Calculated properties

r2SCAN gives monoclinic F₈K₂Mg₃ [C2/m, no. 12] a magnetic moment per atom of 0.0 μB/atom.
r2SCAN predicts that rhombohedral Cu₃O₈P₂ [R3, no. 146] has a magnetic moment per atom of 0.0 μB/atom.
r2SCAN+rVV10 predicts that tetragonal AgInSe₄Zn₂ [I4̄2m, no. 121] has a magnetic moment per atom of 0.0 μB/atom.
r2SCAN+rVV10 predicts that NaBiSe2 [R-3m] has a magnetic moment per atom of 0.0 μB/atom.